F-43m ZnS(110) on Cmce P(010) | r2SCAN+rVV10 | work of separation 0.266 J/m² | shortest distance across 3.36 Å | interface dipole 0.0247 eV
trigonal Pb2Bi2Te5 (No. 164) | r2SCAN+rVV10 | electrons per atom (filled shells, Te 5s) 1.8 | band centre from the Fermi level (filled shells, Te 5s) -11.33 eV | electrons per atom (filled shells, Te 5p) 4.3 | band centre from the Fermi level (filled shells, Te 5p) -2.85 eV
C12H20Ca2CuN6O22 (P-1) | r2SCAN+U+rVV10 | net magnetic moment 0.02 μB per atom
TbFeO3 (Pnma) | r2SCAN+U shifted to the HSE06 gap (remark: 4f levels left out) | onset of direct absorption at 1 per μm 3.73 eV | calculated onset above band gap 0.09 eV | onset of direct absorption at 10 per μm 3.95 eV | direct absorption at 589 nm 0.00 per μm | efficiency of an ideal solar cell 0.5 μm thick by direct absorption 0.5 %
CoSe (P-3m1) | r2SCAN+rVV10 | formation energy -0.20 eV per atom [lab value: CoSe (P63/mmc): formation enthalpy -14.6 kcal/mol (298 K)]
tetragonal CdGeAs2(110) grown on tetragonal BaS3(001) | r2SCAN+rVV10 | work of separation 0.606 J/m² | shortest distance across 2.30 Å | interface dipole 0.0372 eV
cubic PtGeSe (No. 198) | r2SCAN shifted to the HSE06 gap | direct absorption at 589 nm 41 per μm | efficiency of an ideal solar cell 0.5 μm thick by direct absorption 19.5 %
KTlSiTe2S (C2/m) | hybrid DFT (HSE06) | calculated least direct gap 2.22 eV | calculated band gap with spin-orbit coupling 1.98 eV | calculated least direct gap with spin-orbit coupling 2.06 eV
ZrPd8Sn2 (C2/m) | DFT (r2SCAN) | reflectance (450 nm) 54 % | reflectance (550 nm) 56 % | reflectance (633 nm) 54 % | reflectance (650 nm) 54 %
MgCdS2 (R3m) | DFT (r2SCAN) | shear modulus 18.9 GPa | Young's modulus 51.2 GPa | Poisson ratio 0.36 | density 3.47 g/cm³ | hydrostatic bulk modulus 59.8 GPa | universal anisotropy index 1.3
AgFeOSe (P4/nmm) | DFT (r2SCAN) | energy above hull 63 meV/atom | cohesive energy 4.01 eV/atom | density 6.31 g/cm³
bilayer of ZrS3 | r2SCAN+rVV10 (remark: this method failed a lab check: work of separation) | work of separation 0.321 J/m²